First-principles data

Fe-Zn-Al compound Fe5ZnAl2 (I4/mmm, No. 139)
functional: r2SCAN+SOC
magnetic hardness parameter: 0.51
bound on the energy product: 394 kJ/m³
spin magnetisation: 1.41 T

Mn-Pd-Sn compound MnPd9Sn2 (P4/mmm, No. 123)
functional: r2SCAN+SOC
magnetic hardness parameter: 1.34
bound on the energy product: 19 kJ/m³
spin magnetisation: 0.31 T